First-principles data

* cubic boron monoarsenide in F-43m: r2SCAN meta-GGA elongation of the equilibrium shape 1, flatness of the equilibrium shape 1, mean surface energy of the equilibrium shape 1.607 J/m², formation energy of a 5 nm particle 0.069 eV per atom, sphericity of the equilibrium shape 0.95
* rhombohedral ordered YSe0.5S0.5 in R3m: r2SCAN meta-GGA elongation of the equilibrium shape 1.11, flatness of the equilibrium shape 1, share of the equilibrium shape on its main form of face 44 %, mean surface energy of the equilibrium shape 0.754 J/m², formation energy of a 5 nm particle -1.917 eV per atom, sphericity of the equilibrium shape 0.89
* hexagonal Ce2CuGe3 in P-6m2: r2SCAN+rVV10 elongation of the equilibrium shape 1, flatness of the equilibrium shape 1.07, mean surface energy of the equilibrium shape 1.15 J/m², formation energy of a 5 nm particle -0.485 eV per atom, sphericity of the equilibrium shape 0.95
* orthorhombic VNiSi in Pnma: r2SCAN meta-GGA elongation of the equilibrium shape 1, flatness of the equilibrium shape 1.02, share of the equilibrium shape on its main form of face 39 %, mean surface energy of the equilibrium shape 2.364 J/m², formation energy of a 5 nm particle -0.390 eV per atom, sphericity of the equilibrium shape 0.95
* tetragonal Y10HfN12 in I4mm: r2SCAN meta-GGA elongation of the equilibrium shape 1, flatness of the equilibrium shape 1.02, share of the equilibrium shape on its main form of face 66 %, mean surface energy of the equilibrium shape 1.04 J/m², formation energy of a 5 nm particle -1.691 eV per atom, sphericity of the equilibrium shape 0.81
* monoclinic SrGa2As2 in P2/m: r2SCAN+rVV10 elongation of the equilibrium shape 1.12, flatness of the equilibrium shape 1.08, share of the equilibrium shape on its main form of face 67 %, mean surface energy of the equilibrium shape 0.62 J/m², formation energy of a 5 nm particle -0.651 eV per atom, sphericity of the equilibrium shape 0.805
* Ca3SiO in Pnma: r2SCAN+rVV10 elongation of the equilibrium shape 1.02, flatness of the equilibrium shape 1, share of the equilibrium shape on its main form of face 63 %, mean surface energy of the equilibrium shape 0.98 J/m², formation energy of a 5 nm particle -1.508 eV per atom, sphericity of the equilibrium shape 0.907
* tetragonal ordered In0.75Ga0.25Sb in I-42m: r2SCAN+rVV10 elongation of the equilibrium shape 1, flatness of the equilibrium shape 1.01, share of the equilibrium shape on its main form of face 56 %, mean surface energy of the equilibrium shape 0.59 J/m², formation energy of a 5 nm particle -0.040 eV per atom, sphericity of the equilibrium shape 0.93